We ran r2SCAN meta-GGA on the PdIn/AlGaN2 (0001) interface and found that its interface energy is 1.55 J/m².
When rhombohedral ScCd3AlO6 (space group R3m) is calculated with GAM, the hole mass (harmonic mean over directions) is 3.938 m_e.
When Ba4SrO5 (space group I4/m) is calculated with r2SCAN meta-GGA, the formation energy is -2.79 eV/atom.
When Pnnm RuAs2(001) on I-42d CuGaSe2(101) is calculated with r²SCAN+rVV10, the work of separation is 1.23 J/m², the shortest distance across is 2.36 Å and the interface dipole is 0.0111 eV.
When orthorhombic Sr3SbP (space group Pnma) is calculated with r²SCAN+rVV10 and r²SCAN, the strongest infrared line is 230 cm-1, the strongest infrared line's intensity is 380 km/mol, the total infrared intensity is 1733 km/mol and the highest polar longitudinal frequency is 283 cm-1.
When hexagonal Y3GaN2 (space group P63/mmc) is calculated with r2SCAN meta-GGA, the calculated band gap is 0.00 eV.
When monoclinic MnPdSb4 (space group P2/m) (parallel magnetic moments) is calculated with DFT (PBEsol), the net magnetic moment is 0.20 μB/atom.
We ran r²SCAN+rVV10 on Pd (111)/zircon-type ZrSiO4 (100) (remark: this method failed a lab check: a work of adhesion's change between two substrates) and found that its work of separation is 1.01 J/m², its work of adhesion (at most twice the metal's surface energy) is 1.01 J/m² and its contact angle is 118 degrees.